| Compound | Method | Remark | Result |
|---|---|---|---|
| Ca₃Ti₂O₇(100) (Cmc2₁) with a ZrO₂(100) (P4₂/nmc) overlayer | r2SCAN+rVV10 | - | work of separation (WoS) 1.37 J/m²; minimum interfacial distance 2.08 Å; interface dipole Δ 2.22 eV |
| Bi(0001) on a NbB(111) substrate | r2SCAN+rVV10 | - | interfacial cleavage energy 1.21 J/m²; work of adhesion Wad (at most 2γ_metal) 0.62 J/m²; θc 0 deg; equilibrium interface separation deq 2.28 Å |
| Zn(0001) on a MgTiO₃(101̄4) substrate | r2SCAN+rVV10 | this method failed a lab check: a work of adhesion's change between two substrates | interfacial cleavage energy 0.56 J/m²; work of adhesion Wad (at most 2γ_metal) 0.56 J/m²; θc 92 deg |
| Lu₂O₃(100) (Ia3̄) with a CdSe(112̄0) (P6₃mc) overlayer | r2SCAN+rVV10 | - | work of separation (WoS) 1.13 J/m²; minimum interfacial distance 2.08 Å; interface dipole Δ 1.48 eV |
| SrTa₂O₆(100) (Pnma) with a LaRh₂(110) (Fd3̄m) overlayer | r2SCAN+rVV10 | this method failed a lab check: work of separation | work of separation (WoS) 1.71 J/m² |
| P42/n Zr3Ge(110) on Pm-3m HfRu(110) | r2SCAN+rVV10 | - | work of separation (WoS) 3.84 J/m²; minimum interfacial distance 2.52 Å; contact potential difference (CPD) -0.70 eV |
| Sr₂Si(010) (Pnma) with a Lu₂SiO₅(111̄) (C2/c) overlayer | r2SCAN+rVV10 | - | work of separation (WoS) 1.52 J/m²; minimum interfacial distance 2.46 Å; interface dipole Δ -0.85 eV |
| BaMoO₄(001) (I4₁/a) with a LiBr(100) (Fm3̄m) overlayer | r2SCAN+rVV10 | - | work of separation (WoS) 0.714 J/m²; minimum interfacial distance 1.99 Å; interface dipole Δ 0.733 eV |